Li3PTe4 (space group Pmn21) / r2SCAN / cell volume V 479.7 Å³ / number of atoms in the cell 16
γ-tin difluoride (space group P4_12_12) / r²SCAN+rVV10 / unit-cell volume (12 atoms) 208.3 Å³
CuZnVO4 (space group R3) / r²SCAN+U / unit cell volume (hexagonal axes, Z = 18) 1691 Å³
cubic osmium monosilicide (space group Pm-3m) / r2SCAN / volume of the conventional unit cell 25.30 Å³ / number of atoms in the cell 2 / volume per atom 12.65 Å³
trigonal ordered K0.5Li0.5BeAs (space group P-3m1) / r2SCAN / conventional cell volume 113.0 Å³ / number of atoms in the cell 6
tetragonal GaRh4Mg3 (space group P4/mmm) / r2SCAN / volume of the conventional unit cell 114.5 Å³ / number of atoms in the cell 8
trigonal tristrontium dibismuthide (space group P-3m1) / HSE06 / unit cell volume 203.8 Å³ / number of formula units Z 1
monoclinic Al2GaInP4 (space group Cm) / PET-OMat-S (machine-learned potential) / unit cell volume 354.3 Å³ / number of formula units Z 2 / volume per atom 22.14 Å³